Computed values

When Li on Ga's site next to S on O's site in β-Ga2O3 (C2/m) is calculated with HSE06 (remark: Li_Ga–S_O(+4) has rearranged away from the named sites), the trap level E<sub>t</sub> − E<sub>v</sub> (4+/2+) is 2.28 eV and the trap depth E<sub>c</sub> − E<sub>t</sub> (4+/2+) is 1.90 eV. When the Al<sub>Zn</sub> defect in monoclinic AgZnInSe<sub>3</sub> (Cm) is calculated with DD-RSH-CAM, the trap level E<sub>t</sub> − E<sub>v</sub> (+/0) is 1.33 eV and the trap depth E<sub>c</sub> − E<sub>t</sub> (+/0) is 0.01 eV. We ran r2SCAN with HSE06 band edges on Al on Be's site in Cd4BeS5 (I-4) and found that its trap level E<sub>t</sub> − E<sub>v</sub> (+/0) is 2.56 eV and its trap depth E<sub>c</sub> − E<sub>t</sub> (+/0) is 0.03 eV. When the O<sub>As</sub> defect in tetragonal Sr<sub>4</sub>As<sub>2</sub>O (I4/mmm) is calculated with HSE06, the trap level E<sub>t</sub> − E<sub>v</sub> (+/0) is 1.39 eV, the trap depth E<sub>c</sub> − E<sub>t</sub> (+/0) is 0.44 eV, the trap level E<sub>t</sub> − E<sub>v</sub> (0/-) is 1.82 eV and the trap depth E<sub>c</sub> − E<sub>t</sub> (0/-) is 0.01 eV. When the V<sub>Ge</sub> defect in monoclinic Ba<sub>2</sub>GeP<sub>2</sub> (P2<sub>1</sub>/c) is calculated with r2SCAN+rVV10 with HSE06 band edges, the trap level E<sub>t</sub> − E<sub>v</sub> (2+/+) is 0.47 eV, the trap depth E<sub>c</sub> − E<sub>t</sub> (2+/+) is 0.47 eV, the trap level E<sub>t</sub> − E<sub>v</sub> (+/0) is 0.53 eV, the trap depth E<sub>c</sub> − E<sub>t</sub> (+/0) is 0.41 eV, the trap level E<sub>t</sub> − E<sub>v</sub> (0/-) is 0.79 eV and the trap depth E<sub>c</sub> − E<sub>t</sub> (0/-) is 0.15 eV. When the C<sub>O</sub> defect in beta-Li<sub>3</sub>PO<sub>4</sub> (Pmn2<sub>1</sub>) (site 4b at 0.21 0.69 0.4) is calculated with HSE06, the trap level E<sub>t</sub> − E<sub>v</sub> (4+/3+) is 0.92 eV, the trap depth E<sub>c</sub> − E<sub>t</sub> (4+/3+) is 7.09 eV, the trap level E<sub>t</sub> − E<sub>v</sub> (+/0) is 2.39 eV, the trap depth E<sub>c</sub> − E<sub>t</sub> (+/0) is 5.62 eV, the trap level E<sub>t</sub> − E<sub>v</sub> (0/-) is 4.88 eV and the trap depth E<sub>c</sub> − E<sub>t</sub> (0/-) is 3.13 eV. When the Co<sub>Sc</sub> defect in hexagonal YScO<sub>3</sub> (P6<sub>3</sub>cm) is calculated with HSE06, the trap level E<sub>t</sub> − E<sub>v</sub> (+/0) is 0.68 eV, the trap depth E<sub>c</sub> − E<sub>t</sub> (+/0) is 4.19 eV, the trap level E<sub>t</sub> − E<sub>v</sub> (0/-) is 1.81 eV and the trap depth E<sub>c</sub> − E<sub>t</sub> (0/-) is 3.07 eV. We ran r2SCAN with HSE06 band edges on the S<sub>O</sub> defect in tetragonal PdB<sub>2</sub>O<sub>4</sub> (I-42d) (site 16e at 0.07 0.66 0.25) and found that its trap level E<sub>t</sub> − E<sub>v</sub> (+/0) is 1.04 eV and its trap depth E<sub>c</sub> − E<sub>t</sub> (+/0) is 1.88 eV. We ran r2SCAN with HSE06 band edges on the V<sub>Sn</sub> defect in shandite Co<sub>3</sub>InSnS<sub>2</sub> and found that its trap level E<sub>t</sub> − E<sub>v</sub> (+/0) is 0.35 eV, its trap depth E<sub>c</sub> − E<sub>t</sub> (+/0) is 0.37 eV, its trap level E<sub>t</sub> − E<sub>v</sub> (0/-) is 0.41 eV and its trap depth E<sub>c</sub> − E<sub>t</sub> (0/-) is 0.31 eV. When a vanadium substitutional on Ge in monoclinic GeSiS<sub>3</sub> (P2<sub>1</sub>/c) is calculated with r2SCAN+rVV10 with HSE06 band edges (remark: further charges may be stable), the trap level E<sub>t</sub> − E<sub>v</sub> (+/0) is 0.80 eV, the trap depth E<sub>c</sub> − E<sub>t</sub> (+/0) is 2.10 eV, the trap level E<sub>t</sub> − E<sub>v</sub> (0/2-) is 2.33 eV and the trap depth E<sub>c</sub> − E<sub>t</sub> (0/2-) is 0.57 eV. When the H<sub>i</sub> defect in orthorhombic CuP<sub>2</sub>Se (Pbca) is calculated with DD-RSH-CAM, the trap level E<sub>t</sub> − E<sub>v</sub> (+/-) is 0.76 eV and the trap depth E<sub>c</sub> − E<sub>t</sub> (+/-) is 0.75 eV. When interstitial Na in amorphous Hf2Si2O5N2 (mean over sites) is calculated with HSE06 (remark: this method failed its lab check in oxides; a learned potential made the glass; the carrier often lies away from the defect), the trap level E<sub>t</sub> − E<sub>v</sub> (+/0) is 3.58 eV and the trap depth E<sub>c</sub> − E<sub>t</sub> (+/0) is 0.80 eV. We ran HSE06 on C on Sb's site in HgGa4Sb4Te (R3m) (site 3a at 0 0 0.85) and found that its trap level E<sub>t</sub> − E<sub>v</sub> (0/-) is 0.02 eV and its trap depth E<sub>c</sub> − E<sub>t</sub> (0/-) is 0.55 eV. When interstitial O in PrBO3 (Pnma) is calculated with DD-RSH-CAM (remark: further charges may be stable; 4f levels left out), the trap level E<sub>t</sub> − E<sub>v</sub> (+/0) is 1.74 eV, the trap depth E<sub>c</sub> − E<sub>t</sub> (+/0) is 6.29 eV, the trap level E<sub>t</sub> − E<sub>v</sub> (0/2-) is 3.61 eV and the trap depth E<sub>c</sub> − E<sub>t</sub> (0/2-) is 4.42 eV. We ran HSE06 on F<sub>i</sub>–S<sub>O</sub> in monoclinic HfO<sub>2</sub> (remark: S_O–F_i can rearrange into a lower defect) and found that its trap level E<sub>t</sub> − E<sub>v</sub> (2+/+) is 1.76 eV, its trap depth E<sub>c</sub> − E<sub>t</sub> (2+/+) is 3.92 eV, its trap level E<sub>t</sub> − E<sub>v</sub> (+/-) is 2.74 eV and its trap depth E<sub>c</sub> − E<sub>t</sub> (+/-) is 2.95 eV. We ran HSE06 on H<sub>i</sub>–Sb<sub>Si</sub> in zincblende SiGe (an ordered alloy) (remark: Sb_Si–H_i(0) can rearrange into a lower defect; Sb_Si–H_i can rearrange into a lower defect) and found that its trap level E<sub>t</sub> − E<sub>v</sub> (2+/0) is 0.07 eV and its trap depth E<sub>c</sub> − E<sub>t</sub> (2+/0) is 1.03 eV. We ran HSE06 on the H<sub>O</sub> defect in baddeleyite (ZrO<sub>2</sub>) (site 4e at 0.43 0.17 0.66) and found that its trap level E<sub>t</sub> − E<sub>v</sub> (+/0) is 4.89 eV, its trap depth E<sub>c</sub> − E<sub>t</sub> (+/0) is 0.37 eV, its trap level E<sub>t</sub> − E<sub>v</sub> (0/-) is 5.12 eV and its trap depth E<sub>c</sub> − E<sub>t</sub> (0/-) is 0.14 eV. When the Li<sub>i</sub> defect in rhombohedral IrF<sub>3</sub> (R-3c) is calculated with HSE06 (remark: further charges may be stable), the trap level E<sub>t</sub> − E<sub>v</sub> (+/0) is 2.29 eV and the trap depth E<sub>c</sub> − E<sub>t</sub> (+/0) is 0.94 eV. When the V<sub>Br</sub> defect in monoclinic C<sub>8</sub>H<sub>12</sub>Br<sub>2</sub>O<sub>4</sub> (P2<sub>1</sub>/c) is calculated with DD-RSH-CAM, the trap level E<sub>t</sub> − E<sub>v</sub> (+/0) is 3.52 eV, the trap depth E<sub>c</sub> − E<sub>t</sub> (+/0) is 4.72 eV, the trap level E<sub>t</sub> − E<sub>v</sub> (0/-) is 6.17 eV and the trap depth E<sub>c</sub> − E<sub>t</sub> (0/-) is 2.08 eV. When V<sub>O</sub>–Al<sub>Ge</sub> in rutile GeO<sub>2</sub> (P4<sub>2</sub>/mnm) is calculated with HSE06, the trap level E<sub>t</sub> − E<sub>v</sub> (+/-) is 2.94 eV and the trap depth E<sub>c</sub> − E<sub>t</sub> (+/-) is 0.79 eV. When V<sub>S</sub>–Re<sub>Mo</sub> in molybdenite (MoS<sub>2</sub>) (P6<sub>3</sub>/mmc) is calculated with r²SCAN, the trap level E<sub>t</sub> − E<sub>v</sub> (+/0) is -0.01 eV and the trap level E<sub>t</sub> − E<sub>v</sub> (0/-) is 0.65 eV. We ran HSE06 on the Al<sub>Ge</sub> defect in stannite Cu<sub>2</sub>CdGeSe<sub>4</sub> (I-42m) and found that its trap level E<sub>t</sub> − E<sub>v</sub> (0/-) is 0.05 eV and its trap depth E<sub>c</sub> − E<sub>t</sub> (0/-) is 0.80 eV. We ran r2SCAN with HSE06 band edges on the V<sub>Cd</sub> defect in monoclinic Cd<sub>2</sub>(SO<sub>4</sub>)(OH)<sub>2</sub> (C2/c) and found that its trap level E<sub>t</sub> − E<sub>v</sub> (-/2-) is 2.58 eV and its trap depth E<sub>c</sub> − E<sub>t</sub> (-/2-) is 1.99 eV. We ran PBE0 on Mg<sub>Al</sub>–Hf<sub>Al</sub> in α-Al<sub>2</sub>O<sub>3</sub> and found that its trap level E<sub>t</sub> − E<sub>v</sub> (+/0) is 0.74 eV, its trap level E<sub>t</sub> − E<sub>v</sub> (0/-) is 7.61 eV and its trap level E<sub>t</sub> − E<sub>v</sub> (-/2-) is 8.09 eV.